Simulation summary

## scandium tellurate (space group P321, No. 150)
DFT (r2SCAN) results
theoretical density: 4.88 g/cc
energy above the lowest-energy combination of other phases: -77 meV per atom
atomisation energy per atom: 5.74 eV/atom

## Bi2TeS2 (space group R3m)
r2SCAN+rVV10 results
theoretical density: 7.03 g/cc
energy above the lowest-energy combination of other phases: 21 meV per atom
atomisation energy per atom: 3.13 eV/atom

## In3Ni (space group Cmcm, No. 63)
DFT (r2SCAN) results
theoretical density: 8.35 g/cc
energy above the lowest-energy combination of other phases: 69 meV per atom
atomisation energy per atom: 3.05 eV/atom
D(E_F): 0.32 per eV per atom

## Ag3Au2Rb (space group Cmcm, No. 63)
DFT (r2SCAN) results
theoretical density: 9.23 g/cc
energy above the lowest-energy combination of other phases: 69 meV per atom
atomisation energy per atom: 2.78 eV/atom
D(E_F): 0.18 per eV per atom

## Cs2H2O4Si (space group P-1, No. 2)
DFT (r2SCAN) results
theoretical density: 3.92 g/cc
energy above the lowest-energy combination of other phases: 47 meV per atom
atomisation energy per atom: 4.46 eV/atom

## STeZn2 (space group I-42d, No. 122)
DFT (r2SCAN) results
theoretical density: 5.087 g/cc
mean nearest-neighbour distance: 2.428 Å
cell parameter a: 5.751 Å
unit-cell edge length c: 11.47 Å
mean bond length between the Zn site and its 2 nearest neighbours: 2.361 Å

## Rb4MgCl6 (space group R-3c)
r2SCAN+rVV10 results
theoretical density: 2.89 g/cc
energy above the lowest-energy combination of other phases: 0 meV per atom
atomisation energy per atom: 3.48 eV/atom

## hcp V (space group P63/mmc)
DFT (r2SCAN) results
theoretical density: 6.185 g/cc
mean nearest-neighbour distance: 2.600 Å
cell parameter a: 2.600 Å
unit-cell edge length c: 4.673 Å
smallest separation between any vanadium atom and another atom: 2.600 Å
measured: V (bcc, Im-3m): density = 6110 kg/m³ (292 K)

## BRh3Ta (space group Pm-3m, No. 221)
DFT (r2SCAN) results
theoretical density: 12.32 g/cc
mean nearest-neighbour distance: 2.204 Å
cell parameter a: 4.070 Å
mean bond length between the Ta site and its 12 nearest neighbours: 2.878 Å

## GaNdZn (space group P6_3mc, No. 186)
DFT (r2SCAN) results
theoretical density: 7.11 g/cc
energy above the lowest-energy combination of other phases: -35 meV per atom
D(E_F): 0.11 per eV per atom

## Al4AsN2P (space group Cm, No. 8)
DFT (r2SCAN) results
theoretical density: 3.240 g/cc
mean nearest-neighbour distance: 2.038 Å
cell parameter a: 11.89 Å
unit-cell edge length b: 3.490 Å
unit-cell edge length c: 6.062 Å
cell angle beta (conventional cell): 99.72 deg

## amorphous SiO2–La2O3–SrO (56.3 mol% SiO2, 19.8 mol% La2O3, 24 mol% SrO)
a learned potential results
mass per unit volume: 4.300 g/cc
atomic density: 66.417 atoms/nm³
mean cation coordination number: 5.698

## V5P3 (space group P63/mcm)
DFT (r2SCAN) results
theoretical density: 5.81 g/cc

## NbWGe (space group P4/nmm)
DFT (r2SCAN) results
theoretical density: 11.71 g/cc
mean nearest-neighbour distance: 2.659 Å
cell parameter a: 3.745 Å
unit-cell edge length c: 7.062 Å
mean bond length between the Nb site and its 5 nearest neighbours: 2.681 Å

## As2CdRbTi (space group P-4m2, No. 115)
DFT (r2SCAN) results
theoretical density: 4.08 g/cc
energy above the lowest-energy combination of other phases: 210 meV per atom
atomisation energy per atom: 2.99 eV/atom

## Br4Cl2CsLiTe (space group C2, No. 5), at 8 GPa
hybrid DFT (HSE06) results
theoretical density: 4.770 g/cc
mean nearest-neighbour distance: 2.570 Å
min. Cs–1NN distance: 3.081 Å
distance from cesium to the furthest atom in its first coordination sphere: 3.337 Å
ΔV/V_0: -32.30 %